AgSe₃ in Im3̄m, #229 | DFT (PBEsol) | unit cell volume: 163.4 Å³ | number of formula units Z: 2
ZnSe in P6422 | DFT (PBE) | unit cell volume (Z = 3): 128.1 Å³
Al2Sn2Si2O11 in P-1 | SCAN+rVV10 | volume of the unit cell: 235.8 Å³ | number of atoms in the cell: 17
CuMgP₂O₇ in P1̄, #2 | r²SCAN+U | conventional cell volume: 235.6 Å³ | number of formula units Z: 2
Pb₄SiGe₃ in Pmm2, #25 | DFT (r2SCAN) | unit cell volume: 242.2 Å³ | number of formula units Z: 1 | volume per atom: 30.27 Å³
TiV₃C in Pnma, #62 | DFT (r2SCAN) | cell volume V: 240.6 Å³ | number of formula units Z: 4
Y₄Zn₄AlPb in P4/m, #83 | DFT (PBEsol) | cell volume: 217.0 Å³ | number of atoms in the cell: 10
MgTiN₂ in I4₁/amd, #141 | DFT (PBEsol) | conventional cell volume (Z = 4): 153.3 Å³
Ni3RhCu2 in C2/c | DFT (r2SCAN) | cell volume: 275.0 Å³ | number of atoms in the cell: 24
Pb₂Ge₃C in Imm2, #44 | DFT (PBEsol) | volume of the conventional unit cell: 282.1 Å³ | number of atoms in the cell: 12
Ba₃SiAlSn₂ in Imm2, #44 | HISS+SOC | conventional cell volume: 479.9 Å³ | number of formula units Z: 2
LiFeMn₂O₆ in R3, #146 | SevenNet-l3i5 (machine-learned potential) | unit cell volume (hexagonal axes): 294.5 Å³ | number of formula units Z: 3 | volume per atom: 9.816 Å³